Pt3Ni2Cu (P4/mmm, no. 123) / MS0 (remark: doubtful) / volume of the unit cell 77.36 Å³ / number of formula units Z 1